Calculated properties

Within PBEsol, CeSb in Fm3̄m (remark: other calculations of this phase find no net moment) is found to have a net magnetic moment per f.u. of 0.76 μB.
FeRh₅ in P2/m was studied in PBEsol (remark: another spin order may be lower), where its net magnetic moment per f.u. equals 2.79 μB.
Within PBEsol, Pr2Ni2O3N in Fmmm (remark: another spin order may be lower) is found to have a net magnetic moment per f.u. of 3.25 μB.
Na₂BaO₂ in I4̄2d was studied in r2SCAN, where its net magnetic moment per f.u. equals 0.00 μB.
Within r²SCAN+SOC, ReFePt in P3m1 (remark: not the ground state) is found to have a net magnetic moment per f.u. of 2.36 μB.
Within r²SCAN+rVV10, BeAl2Se4 in I-4 is found to have a net magnetic moment per f.u. of 0.00 μB.
Within r²SCAN+U+rVV10, C2H6FeO6 in P21/c is found to have a net magnetic moment per f.u. of 0.00 μB.
NbCl₄ in C2/m was studied in r²SCAN+rVV10, where its net magnetic moment per f.u. equals 0.00 μB.